crystal & space group & theory & remark & result \\
\hline
AuAg$_5$Ba$_6$ & Cmmm & r2SCAN & - & ΔE$_{hull}$ 37 meV atom⁻¹; cohesive energy (E$_{coh}$) 2.82 eV/atom; D(E$_F$) 0.93 per eV per atom; unenhanced Sommerfeld coefficient γ 26.4 mJ/(mol K²); ρ$_{calc}$ 6.44 g/cc; formation energy E$_f$ calculated with spin–orbit coupling (SOC) -0.316 eV/atom \\
SnAg$_2$Te$_3$ & Imm2 & r²SCAN+rVV10 & - & ΔE$_{hull}$ 41 meV atom⁻¹; cohesive energy (E$_{coh}$) 3.00 eV/atom; D(E$_F$) 0.09 per eV per atom; unenhanced Sommerfeld coefficient γ 1.26 mJ/(mol K²); ρ$_{calc}$ 6.03 g/cc; formation energy E$_f$ calculated with spin–orbit coupling (SOC) -0.114 eV/atom \\
calcium magnesium pyrophosphate (CaMgP$_2$O$_7$) & P$\bar{1}$ & r2SCAN & - & isochoric molar heat capacity at 50 K 22 J/(mol K); isochoric molar heat capacity at 100 K 68 J/(mol K); isochoric molar heat capacity at 200 K 138 J/(mol K); isochoric molar heat capacity at 298 K 178 J/(mol K); isochoric molar heat capacity at 600 K 236 J/(mol K); isochoric molar heat capacity at 1000 K 258 J/(mol K) \\
YZn3Co2 & Cmmm & PBEsol+DMFT & - & Sommerfeld coefficient γ 38.592 mJ/(mol K²) \\
amorphous Te$_{63}$As$_{17}$Ge$_{15}$Sb$_5$ & - & r²SCAN+rVV10 & a learned potential made the glass & S$_{vib}$(300 K) 5.66 k_B per atom; zero-point vibrational energy 20.4 meV atom⁻¹ \\
CuYP$_2$ & P4/nmm & r2SCAN & - & ΔE$_{hull}$ 29 meV atom⁻¹; cohesive energy (E$_{coh}$) 4.68 eV/atom; D(E$_F$) 0.22 per eV per atom; unenhanced Sommerfeld coefficient γ 2.04 mJ/(mol K²); ρ$_{calc}$ 5.28 g/cc \\
Sr$_2$TeI$_2$ & P$\bar{3}$m1 & r²SCAN+rVV10 & - & isochoric molar heat capacity at 50 K 75.5 J/(mol K); isochoric molar heat capacity at 100 K 107.5 J/(mol K); isochoric molar heat capacity at 200 K 120.0 J/(mol K); isochoric molar heat capacity at 298 K 122.5 J/(mol K); isochoric molar heat capacity at 600 K 124.0 J/(mol K); isochoric molar heat capacity at 1000 K 124.5 J/(mol K) \\
ScRhGeAl4 & P4/mmm & PBEsol+DMFT & - & Sommerfeld coefficient γ 5.460 mJ/(mol K²) \\
BaSr5 & C2/m & r2SCAN & - & ΔE$_{hull}$ 0.0 meV atom⁻¹; cohesive energy (E$_{coh}$) 1.85 eV/atom; D(E$_F$) 0.50 per eV per atom; unenhanced Sommerfeld coefficient γ 7.08 mJ/(mol K²); ρ$_{calc}$ 2.75 g/cc \\
Au$_3$AgY$_2$ & P4mm & r2SCAN & - & ΔE$_{hull}$ 0.0 meV atom⁻¹; cohesive energy (E$_{coh}$) 4.35 eV/atom; D(E$_F$) 0.36 per eV per atom; unenhanced Sommerfeld coefficient γ 5.04 mJ/(mol K²); ρ$_{calc}$ 11.56 g/cc; formation energy E$_f$ calculated with spin–orbit coupling (SOC) -0.797 eV/atom \\
Sn$_2$Ba$_3$S$_7$ & P2$_1$/c & r²SCAN+rVV10 & - & isochoric molar heat capacity at 50 K 112 J/(mol K); isochoric molar heat capacity at 100 K 193 J/(mol K); isochoric molar heat capacity at 200 K 258 J/(mol K); isochoric molar heat capacity at 298 K 278 J/(mol K); isochoric molar heat capacity at 600 K 294 J/(mol K); isochoric molar heat capacity at 1000 K 298 J/(mol K) \\
Zn$_3$Hf$_2$Sc$_3$ & Immm & r2SCAN & - & ΔE$_{hull}$ 41 meV atom⁻¹; cohesive energy (E$_{coh}$) 3.92 eV/atom; D(E$_F$) 0.61 per eV per atom; unenhanced Sommerfeld coefficient γ 11.60 mJ/(mol K²); ρ$_{calc}$ 7.32 g/cc; formation energy E$_f$ calculated with spin–orbit coupling (SOC) -0.266 eV/atom \\
MgLaB & Cmcm & r2SCAN & - & ΔE$_{hull}$ 51 meV atom⁻¹; cohesive energy (E$_{coh}$) 4.23 eV/atom; D(E$_F$) 0.55 per eV per atom; unenhanced Sommerfeld coefficient γ 3.90 mJ/(mol K²); ρ$_{calc}$ 4.41 g/cc \\
Pd$_5$YAs$_2$ & Immm & r2SCAN & - & ΔE$_{hull}$ 64 meV atom⁻¹; cohesive energy (E$_{coh}$) 4.45 eV/atom; D(E$_F$) 0.54 per eV per atom; unenhanced Sommerfeld coefficient γ 10.16 mJ/(mol K²); ρ$_{calc}$ 9.26 g/cc \\
Zn$_2$RuLu & I4/mmm & PBEsol+DMFT & - & Sommerfeld coefficient γ 3.748 mJ/(mol K²) \\
Bi$_2$Ca$_4$O$_9$ & P$\bar{3}$c1 & r²SCAN, harmonic & - & ratio of the frequencies just above and just below the lowest phonon gap in r2SCAN (1 for a gapless spectrum) 1; r2SCAN-calculated energy of zero-point motion 58.3 meV atom⁻¹; r2SCAN vibrational entropy at 298 K 315 J/(mol K) \\